r2SCAN+rVV10 predicts that orthorhombic silver ruthenium chloride (Ag₃RuCl₈) [C222] has a magnetisation of 0.091 T and a spin polarisation at Fermi level of -60 %.